DFT results

| crystal | functional | remark | optical constant n at 633 nm |
|---|---|---|---|
| non-crystalline H5Si95 (2.219 g/cc) | r²SCAN with HSE06's shift | a learned potential made the glass; this method failed a lab check: refractive index | 4.229 |
| non-crystalline C58Si42 (2.315 g/cc) | r²SCAN with HSE06's shift | a learned potential made the glass; this method failed a lab check: refractive index | 2.750 |